DFT results

BLYP run on hcp yttrium (space group P6₃/mmc), at 1.5 GPa finished: in-plane ρλ product = 12.86 10⁻¹⁶ Ω m², c-axis resistivity–mean free path product = 5.655 10⁻¹⁶ Ω m²
LDA run on AgCd (space group Pm3̄m), -1.2% uniaxial strain along [111] finished: in-plane ρλ product = 8.796 10⁻¹⁶ Ω m², c-axis resistivity–mean free path product = 8.703 10⁻¹⁶ Ω m², strain-induced change in total energy = 1.690 meV atom⁻¹, applied uniaxial stress (σ > 0 for tension) = -2.477 GPa
GGA-PBEsol run on Zr2Ag (space group I4/mmm), +1.5% biaxial strain in the (001) plane, other dimensions held finished: in-plane ρλ product = 16.86 10⁻¹⁶ Ω m², c-axis resistivity–mean free path product = 14.05 10⁻¹⁶ Ω m², strain-induced change in total energy = 6.237 meV atom⁻¹, mean in-plane stress (negative in compression) = 3.240 GPa
GGA-PBEsol run on rock-salt NbC (space group Fm-3m), +3% biaxial strain in the (001) plane, other dimensions held finished: in-plane ρλ product = 7.410 10⁻¹⁶ Ω m², c-axis resistivity–mean free path product = 7.241 10⁻¹⁶ Ω m², strain-induced change in total energy = 47.17 meV atom⁻¹, mean in-plane stress (negative in compression) = 20.95 GPa
GGA-PBE run on rock-salt zirconium(III) nitride (space group Fm3̄m), +1.2% biaxial strain in the (001) plane finished: in-plane ρλ product = 6.971 10⁻¹⁶ Ω m², c-axis resistivity–mean free path product = 6.673 10⁻¹⁶ Ω m², strain-induced change in total energy = 5.843 meV atom⁻¹, mean in-plane stress (negative in compression) = 6.407 GPa
GGA-PBEsol run on β-Sn (space group I41/amd), at 3 GPa finished: in-plane ρλ product = 7.640 10⁻¹⁶ Ω m², c-axis resistivity–mean free path product = 8.876 10⁻¹⁶ Ω m²
r²SCAN run on hcp zinc metal, at 20 GPa finished: in-plane ρλ product = 13.66 10⁻¹⁶ Ω m², c-axis resistivity–mean free path product = 8.378 10⁻¹⁶ Ω m²
AM05 run on Al (space group Fm-3m), +1.6% biaxial strain in the (111) plane, other dimensions held finished: in-plane ρλ product = 4.951 10⁻¹⁶ Ω m², c-axis resistivity–mean free path product = 5.076 10⁻¹⁶ Ω m², strain-induced change in total energy = 4.849 meV atom⁻¹, mean in-plane stress (negative in compression) = 2.968 GPa
GGA-PBEsol run on hcp Ca (space group P63/mmc), started as Cmcm finished: in-plane ρλ product = 27.10 10⁻¹⁶ Ω m², c-axis resistivity–mean free path product = 16.05 10⁻¹⁶ Ω m², structural energy difference ΔE relative to the fcc phase = 2.03 meV atom⁻¹
GGA-PBEsol run on W₃Mo (space group P4/mmm) finished: in-plane ρλ product = 7.715 10⁻¹⁶ Ω m², c-axis resistivity–mean free path product = 7.640 10⁻¹⁶ Ω m², Hill-averaged Poisson ratio = 0.295, polycrystalline longitudinal sound velocity = 5.448 km s⁻¹, v_t (polycrystal) = 2.940 km s⁻¹, Debye temperature Θ_D from the average sound velocity = 391.0 K
r²SCAN run on La2C (space group R-3m) finished: in-plane ρλ product = 16.03 10⁻¹⁶ Ω m², c-axis resistivity–mean free path product = 34.49 10⁻¹⁶ Ω m²
GGA-PBEsol run on L10 TiGa (space group P4/mmm) finished: in-plane ρλ product = 8.419 10⁻¹⁶ Ω m², c-axis resistivity–mean free path product = 12.24 10⁻¹⁶ Ω m²